Simulation summary

crystal  symmetry  system  theory  remark  result
LaEu2Rh  Cmcm, orthorhombic  -  r2SCAN  -  PDOS(EF) of lanthanum 5d orbitals per eV per atom of La 0.68; PDOS(EF) of lanthanum 4f orbitals per eV per atom of La 0.042; PDOS(EF) of europium 5d orbitals per eV per atom of Eu 0.43; PDOS(EF) of europium 4f orbitals per eV per atom of Eu 0.17; PDOS(EF) of rhodium 4d orbitals per eV per atom of Rh 0.14
YbAgSn  P-6m2, hexagonal  -  r2SCAN  -  calculated bandgap 0.00 eV
FrBa2F5  I4/mmm, tetragonal  -  PET-MAD-S 1.6 (machine-learned potential)  -  lowest zone-centre optic mode frequency (negative when imaginary) -71.98 1/cm
Ca2Zn4AlGe3  P-4m2, tetragonal  -  r2SCAN  -  stiffness coefficient c11 111 GPa; stiffness coefficient c12 53.4 GPa; stiffness coefficient c13 36.1 GPa; stiffness coefficient c33 154 GPa; stiffness coefficient c44 32.5 GPa; stiffness coefficient c66 33.9 GPa
Cs2PdRh2S4  Fmmm, orthorhombic  -  r2SCAN+rVV10  -  cell volume per atom 25.4 Å^3/atom
crystalline Ti3MoN4/a-HfO2 stack, with 2 O/nm² at the interface  -  -  r2SCAN  a learned potential made the glass; this method failed its lab check  eWF 4.409 eV
Bi3AsO7  P-1, triclinic  -  r2SCAN  -  mean Bader charge on bismuth atoms 1.96 e; mean Bader charge on arsenic atoms 2.85 e; mean Bader charge on oxygen atoms -1.25 e
Fe5B2  C2/c, monoclinic  gap: HSE06, wavelength: 365, period: 100, width: 30, height: 150  Meep, on r2SCAN  -  wire-grid polarisation extinction ratio for 365 nm light 28.2 dB; transmittance of the wire-grid polariser at a wavelength of 365 nm 66 %
TiCrAlC  P63mc  -  r2SCAN  -  PDOS(EF) of titanium 3d orbitals per eV per atom of Ti 0.61; PDOS(EF) of chromium 3d orbitals per eV per atom of Cr 0.79; PDOS(EF) of aluminum 3p orbitals per eV per atom of Al 0.12; PDOS(EF) of carbon 2p orbitals per eV per atom of C 0.063
Ba2ZnF6  I4/mmm, tetragonal  -3% biaxial strain parallel to (110), zero out-of-plane strain  DD-RSH-CAM  -  calculated bandgap 10.99 eV
BaNb2O4  Pbcm, orthorhombic  -  r2SCAN+SOC  The undoped crystal's own electrons and holes change the coefficient by 10 μV/K or more up to 10¹⁸ per cm³ at 900 K, and the second set's often at heavier doping and lower temperature too. Those values hang on the gap, and on giving electrons and holes the same relaxation time. r2SCAN usually makes a gap too narrow  undoped Seebeck coefficient at 600 K in the density-of-states scattering model 770 μV/K; undoped Seebeck coefficient at 900 K in the density-of-states scattering model 503 μV/K
La2CoAg  P2_1/m, monoclinic  ε_[010] = +1.5%, uniaxial  PBEsol  -  electronic DOS in a window of about ±0.2 eV centered on the Fermi energy 0.741 states/eV per atom
La4SnSbSe2  P2/m, monoclinic  -  r2SCAN+rVV10  -  Se 4p PDOS per atom integrated over occupied states 4.5; occupied Se 4p band center relative to the Fermi level -4.09 eV
ordered Hf0.5Zr0.5O2  Pc, monoclinic  Si-vacancy pair (Si_Hf–V_Hf), ordered alloy structure  HSE06  the host may rearrange around Si_Hf–v_Hf(0)  net magnetic moment of the defect with charge 0 0 μB
Nb2V3Mo6  C2/m, monoclinic  -  r2SCAN  -  stiffness coefficient c11 329 GPa; stiffness coefficient c12 166 GPa; stiffness coefficient c13 199 GPa; stiffness coefficient c22 341 GPa; stiffness coefficient c23 194 GPa; stiffness coefficient c33 301 GPa
Y4Rh3Pt  P4/mmm, tetragonal  under biaxial strain of +3% in the (110) plane  r2SCAN  -  cell length a 4.848 Å; unit-cell parameter c 7.112 Å; volumetric mass density 8.552 g/cm^3; mean nearest-neighbour distance 3.001 Å; minimum first-shell distance around Y 2.996 Å; maximum distance from Y to its first-shell neighbors 3.016 Å
zinc-blende boron nitride  -  substitutional Si on the N site  DD-RSH-CAM  -  transition level ε(0/-1) measured from the VBM 3.32 eV; transition level ε(0/-1) measured down from the CBM 3.24 eV
La3SbI3  I4_132, cubic  -  r2SCAN+rVV10  -  calculated band gap including spin-orbit coupling 0.00 eV
ordered TlI0.4Br0.6  C2/m, monoclinic  -  r2SCAN+rVV10  -  hull distance 41 meV per atom; E_coh 2.73 eV per atom; volumetric mass density 6.57 g/cm^3; ΔHf (incl. SOC) -0.738 eV per atom
SrLa2Se4  Fd-3m  at 600 K  r2SCAN+rVV10  -  phonon frequency below which 50% of the heat is carried for a grain size of 100 nm 34 1/cm; phonon frequency below which 90% of the heat is carried for a grain size of 100 nm 121 1/cm
P4/mbm Mo3B2(100) on R-3m Bi4Se3(0001)  -  -  r2SCAN+rVV10  -  interface separation energy 2.50 J/m2; d_min (film–substrate) 2.15 Å; Φ(Mo3B2) − Φ(Bi4Se3) -1.11 eV
HfGe2F8  C2/m, monoclinic  -  r2SCAN+rVV10  -  monolayer electron affinity 1.65 eV; layer thickness d (between outermost atomic centres) 2.80 Å; bulk interlayer spacing 4.94 Å; closest atomic contact between neighboring layers 2.95 Å
BaMo3Se3  P6_3/m, hexagonal  -  r2SCAN  -  highest phonon frequency ω_max 290 1/cm; average phonon frequency ⟨ω⟩ 161 1/cm; Debye temperature from the mean phonon frequency 309 K; largest gap in the phonon spectrum 0 1/cm; zero-point energy 29.9 meV per atom; constant-volume specific heat capacity at 298 K 0.249 kJ/(kg K)
Li2SnTeO6  Pnn2, orthorhombic  (100) face, outermost layer O, subsurface 2 O  r2SCAN  -  filled surface-state level above Ev 0.65 eV; direction-averaged surface stress (tensile positive) -0.7 N/m